Simulation summary

At the r²SCAN+rVV10 level, LiMgTaO3 [Imm2] shows a smallest eigenvalue of the plasma frequency tensor of 0.45 eV, a principal plasma energy ratio ħω_p,mid/ħω_p,max of 0.30, a flat-surface solar absorptance of 41 %, a light transmittance τv of a layer of thickness 10 nm under daylight illumination of 85 %, a quasi-static Q_LSPR (−ε1/ε2) at 633 nm of 3.39 and a spectral reflectance at 633 nm of 63 %.

According to r²SCAN, Y3Se3S [I4_132] has a smallest eigenvalue of the plasma frequency tensor of 2.70 eV, a principal plasma energy ratio ħω_p,mid/ħω_p,max of 1, a flat-surface solar absorptance of 71 %, a light transmittance τv of a layer of thickness 10 nm under daylight illumination of 87 %, a quasi-static Q_LSPR (−ε1/ε2) at 633 nm of 0.00 and a spectral reflectance at 633 nm of 11 %.